Simulation summary

Calculations on triclinic C15H24N2O4 in P1 with r2SCAN yield a r2SCAN gap without the coupling of 4.33 eV.

Calculations on tetragonal C29H32N4O4 in I-4 with r2SCAN yield a r2SCAN gap without the coupling of 3.35 eV.

With r2SCAN, we obtain for monoclinic InIrF6 in C2/m a r2SCAN gap without the coupling of 2.14 eV.

With r2SCAN, we obtain for orthorhombic CaSn2Se3 in Immm a r2SCAN gap without the coupling of 0.60 eV.